Simulation summary

formula; symmetry; theory; MLIP equilibrium volume V_0 [Å³/atom]; formation energy of the structure optimised solely with a machine-learnt potential [eV per atom]; ΔE_hull from MLFF-only structural relaxation [meV/atom]
thallium platinum selenide (TlPtSe); P213, cubic; the learned potential PET-MAD, at its own relaxed structure and not DFT's; 24.98; -0.233; 199
strontium mercury telluride (SrHg3Te); P4/nmm, tetragonal; a learned potential, which relaxed it where DFT didn't; 31.04; -0.674; 134
Ni4LaSrSiP3; P4mm, tetragonal; a learned potential, which relaxed it where DFT didn't; 15.48; -0.899; 57
Hf2CsO3F3; F-43m, cubic; a learned potential, which relaxed it where DFT didn't; 17.86; -3.712; 93
Cs-Au-Sn compound Cs7Au3Sn8; P-1, triclinic; a learned potential, which relaxed it where DFT didn't; 44.67; -0.277; 84
potassium lanthanum zirconium sulfide (KLaZrS4); Pmma, orthorhombic; the learned potential PET-MAD, at its own relaxed structure and not DFT's; 30.17; -2.021; 36
CaTe2Cl; Cmcm, orthorhombic; a learned potential, which relaxed it where DFT didn't; 27.93; -1.388; 127
rubidium manganese fluoride (Rb2MnF5); Cmc21, orthorhombic; a learned potential, which relaxed it where DFT didn't; 18.57; -2.938; 28